Computed values

Ca5Zn3 (space group I4/mcm) was studied in r²SCAN, where its cell volume per atom equals 29 Å3/atom.
WRu2Ir (space group Ama2) was studied in r²SCAN, where its Vzz at the W nucleus equals -7.69 ×10²¹ V/m².
Within r²SCAN, PbO2 (space group Pnnm) is found to have a lowest zone-center optical phonon frequency (negative if imaginary) of 51.78 cm⁻¹.
Li5Ni4FeO10 (space group C2/m) was studied in r²SCAN+U, where its formation energy relative to the convex hull equals 17 meV per atom and its mass density equals 4.73 g cm⁻³.
Within r²SCAN+rVV10, BiCuTi (space group Pmma) is found to have a free-carrier plasma energy without interband screening of 3.79 eV, a lowest principal unscreened plasma frequency of 1.06 eV, a lowest bulk plasmon energy of 14.92 eV, a solar absorptivity of the opaque material of 46 %, a daylight transmittance of a 10 nm film of 24 % and a hyperbolic bandwidth of 0.20 eV.
The point defect As_S (site 3 of 5) in MgS5Se3Zn7 (space group Cm) (on 1 of 10 sublattice sites) was studied in HSE06 (remark: doubtful), where its calculated largest spacing between adjacent energy levels near the Fermi level equals 1.822 eV, its total spin magnetic moment of the cell equals 0.500 Bohr magnetons and its maximum site-projected spin moment equals 0.144 Bohr magnetons.
Co75B20Ni5 metallic glass was studied in r²SCAN (remark: a learned potential made the glass), where its ρ equals 8.38 g cm⁻³.
Within rev-vdW-DF2, S2Se2TiZr (space group P2/m) ((2,2) superlattice) is found to have a heat of formation of -1.4 eV per atom.
Within r²SCAN+rVV10, Mg2Ga2Se4S (space group P-3m1) (at 600 K) is found to have a κ_lat (a axis) of 3.0 W m-1 K-1 and a lattice thermal conductivity along [010] of 3.0 W m-1 K-1.
AlSnTi2 (space group P4/mmm) was studied in r²SCAN, where its D(E) averaged from about 0.4 eV below to about 0.4 eV above EF equals 0.671 states/eV per atom.
Within r²SCAN, Pd2SbSnSr (space group P4/nmm) is found to have a 4d-projected electron count per Pd site in the occupied bands of 9.4, a barycentre of the filled part of the Pd 4d band referenced to the Fermi energy of -3.28 eV, a 5s-projected electron count per Sn site in the occupied bands of 1.5, a barycentre of the filled part of the Sn 5s band referenced to the Fermi energy of -7.52 eV, a 5p-projected electron count per Sn site in the occupied bands of 2.9 and a barycentre of the filled part of the Sn 5p band referenced to the Fermi energy of -2.90 eV.
Within HSEsol+SOC, IrO6Ru2 (space group P-3m1) (under biaxial strain of -0.8% in the (0001) plane) is found to have a D(E) averaged from about 0.2 eV below to about 0.2 eV above EF of 0.268 states/eV per atom.